[GW (G0W0 from r2SCAN)] rhombohedral Ga4P3As in R3m, rhombohedral: calculated min. direct gap = 2.224 eV
[r2SCAN+SOC] orthorhombic NH4BePO4 in Pna21, orthorhombic: valence-band spin splitting Δ_v = 0.00 meV, SOC-induced conduction-band spin splitting = 0.00 meV
[r²SCAN] tetragonal AuIrNi in P4/nmm, tetragonal, Ir-193 Mossbauer data: δ(Ir) relative to metallic Ir = 0.29 mm/s
[Boltzmann equation in r2SCAN] cubic TiMg6O8 in Fm-3m, cubic: ratio of coherence conductivity κ_c to total lattice thermal conductivity κ_L at 300 K (BTE with the r2SCAN functional) = 5.79 %, max/min LTC anisotropy at 300 K (DFT-r2SCAN + BTE) = 1.00, κ_lat along the lowest-conductivity axis (T = 300 K, r²SCAN) = 12.6 W/m-K, average frequency-normalised phonon linewidth at 300 K (Boltzmann transport, r2SCAN) = 1.40 %, average lattice thermal conductivity at 300 K from the Boltzmann transport equation with r2SCAN = 12.59 W/m-K
[r2SCAN with HSE06 band edges] Ca3Al2Si3O12 in Ia-3d, Ti on Al's site, in the growth that favours it most: formation energy at the VBM for charge state +1 = -3.75 eV, formation energy at the VBM for charge state -1 = 6.47 eV, formation energy at the VBM for charge state -2 = 14.01 eV
[r²SCAN] trigonal V6C2N(10-10) slab in P-31m, trigonal, half a layer of V2N termination above V2C: directionally averaged tensile surface stress = 0.5 N/m
[PET-OMat-S+D3(BJ) (machine-learned potential)] monoclinic AlZnAgTe3 in Cm, monoclinic: wavenumber of the lowest-lying optical phonon at the Brillouin zone centre (negative if imaginary) = 26.90 1/cm
[r²SCAN] Pd12In3Bi in P4/mmm: DOS(E_F) (with SOC) = 0.62 per eV per atom
[r2SCAN+U+rVV10] tetragonal FeFr4SbCl12 in P4/mmm, tetragonal: average Bader volume per Fr atom = 39.5 Å³, average Bader volume per Fe atom = 9.3 Å³, average Bader volume per Sb atom = 12.2 Å³, average Bader volume per Cl atom = 31.2 Å³
[r2SCAN+rVV10] P63/mmc Zn(10-10) on R-3c TeO3(01-12): minimum atom–atom distance between film and substrate = 2.03 angstrom, interface dipole potential = -3.51 eV
[r²SCAN] tetragonal Ca12Sr in I4/mmm, tetragonal: rigidity modulus = 7.5 GPa, E-modulus = 19.5 GPa, Poisson ratio (ν) = 0.30, ρ = 1.57 g/cc, bulk modulus under hydrostatic loading = 16.0 GPa, universal elastic anisotropy index = 0.19
[OFR2] KV3Sb5 in P6/mmm, Ga substituting for Sb (6-fold site), 1 in 15: density of electronic states g(E) within roughly 0.4 eV on either side of the Fermi level = 0.542 states/eV per atom